Computed values

| Crystal | Symmetry | Method | Unit-cell volume (Z = 2) [Å³] | Volume per atom [Å³] |
|---|---|---|---|---|
| RbZn2AsSe | #119 | BLYP | 318.2 | 31.82 |